Simulation summary

| Crystal | Symmetry | Theory | Remark | Net magnetic moment [μB per formula unit] |
|---|---|---|---|---|
| CaCl2-type VO2 | #58 | DFT-PBE | another spin order may be lower | 1.00 |
| FeScF6 | #225 | DFT-HSE06 | - | 0.00 |
| CrMoS4 | #187 | r2SCAN+rVV10 | - | 0.00 |
| NaAl5Ge | #129 | r2SCAN+rVV10 | - | 0.00 |
| NbZrTi2O8 | #44 | DFT-PBE | another spin order may be lower | 0.89 |
| Ba2AcAu3Si3 | Amm2 | r2SCAN+rVV10 | - | 0.00 |
| Ba2Ni2ClF7 | #11 | r2SCAN+U | - | 0.00 |
| SrCu3Se3 | #148 | DFT-r2SCAN | - | 0.00 |
| Pb2CdF6 | #164 | DFT-PBE | - | 0.00 |
| CaAg2Cd9 | I41/amd | DFT-r2SCAN | - | 0.00 |
| Fe3PtNi8 | Pmmm | DFT-r2SCAN | another spin order may be lower | 15.84 |
| Fr2Co3S4 | #72 | r2SCAN+rVV10 | - | 0.00 |
| VCl3 | #148 | r2SCAN0 | - | 2.0 |
| Cs2MnF4 | #139 | rSCAN | other calculations of this phase find no net moment | 5.00 |
| Ag2CdSiTeSe3 | #8 | r2SCAN+rVV10 | - | 0.00 |
| Cu9O2 | #71 | DFT-r2SCAN | - | 0.00 |